DFT results

compound; space group; theory; result
Ca3IrAl3Si2; P-62m, No. 189; DFT (r2SCAN); "Ca-site Vzz -0.42 ×10²¹ V/m²; Ca quadrupolar asymmetry parameter ηQ 0.19; absolute value of eQV_zz/h at the calcium nucleus 0.410 MHz; highest zero-field quadrupole resonance frequency of the Ca nuclei 0.088 MHz; Al-site Vzz -1.83 ×10²¹ V/m²; Al quadrupolar asymmetry parameter ηQ 0.59"
NdTiO3; Pnma, No. 62; r²SCAN+U; "Ti-site Vzz 6.78 ×10²¹ V/m²; Ti quadrupolar asymmetry parameter ηQ 0.64; absolute value of eQV_zz/h at the titanium nucleus 40.5 MHz; highest zero-field quadrupole resonance frequency of the Ti nuclei 8.31 MHz"
Ba5LaPt4; C2/m, No. 12; DFT (r2SCAN); "La-site Vzz 2.19 ×10²¹ V/m²; La quadrupolar asymmetry parameter ηQ 0.75; absolute value of eQV_zz/h at the lanthanum nucleus 10.9 MHz; highest zero-field quadrupole resonance frequency of the La nuclei 2.20 MHz"
Ta4CoZn; P4/mcc, No. 124; DFT (r2SCAN); "Ta-site Vzz 12.1 ×10²¹ V/m²; Ta quadrupolar asymmetry parameter ηQ 0.13; absolute value of eQV_zz/h at the tantalum nucleus 926 MHz; highest zero-field quadrupole resonance frequency of the Ta nuclei 198 MHz; Co-site Vzz 1.31 ×10²¹ V/m²; Co quadrupolar asymmetry parameter ηQ 0.00"
FrSc5Se8; C2/m; r²SCAN+rVV10; "Fr-site Vzz 20.5 ×10²¹ V/m²; Fr quadrupolar asymmetry parameter ηQ 0.45"
ordered Ba3As0.5P1.5; R3, No. 146; r²SCAN+rVV10; "As-site Vzz 2.20 ×10²¹ V/m²; As quadrupolar asymmetry parameter ηQ 0.00; absolute value of eQV_zz/h at the arsenic nucleus 16.5 MHz; highest zero-field quadrupole resonance frequency of the As nuclei 8.26 MHz"
BaMg4Al; Pmma; DFT (r2SCAN); "Ba-site Vzz 5.29 ×10²¹ V/m²; Ba quadrupolar asymmetry parameter ηQ 0.22; absolute value of eQV_zz/h at the barium nucleus 30.2 MHz; highest zero-field quadrupole resonance frequency of the Ba nuclei 15.2 MHz; Al-site Vzz -1.04 ×10²¹ V/m²; Al quadrupolar asymmetry parameter ηQ 0.25"
Cs5PtAs2; P63/mmc, No. 194; r²SCAN+rVV10; "As-site Vzz -5.24 ×10²¹ V/m²; As quadrupolar asymmetry parameter ηQ 0.00; absolute value of eQV_zz/h at the arsenic nucleus 39.4 MHz; highest zero-field quadrupole resonance frequency of the As nuclei 19.7 MHz"